First-principles data

According to r2SCAN+U, La₂CoMnO₆ (lanthanum cobalt manganite) (R3̄, rhombohedral) has an electrons per atom (filled shells, Mn 3d) of 4.8, a band centre from the valence band top (filled shells, Mn 3d) of -4.28 eV, an electrons per atom (filled shells, O 2p) of 4.9 and a band centre from the valence band top (filled shells, O 2p) of -3.01 eV.
According to r2SCAN+rVV10, Ba₂Bi₄Sb (I4/mmm, tetragonal) has an electrons per atom (filled shells, Sb 5s) of 1.9, a band centre from the Fermi level (filled shells, Sb 5s) of -8.87 eV, an electrons per atom (filled shells, Sb 5p) of 3.7 and a band centre from the Fermi level (filled shells, Sb 5p) of -2.27 eV.